Simulation summary

TaP(001) grown on In(001) by r2SCAN+rVV10 => shortest interatomic distance across the interface 3.00 Å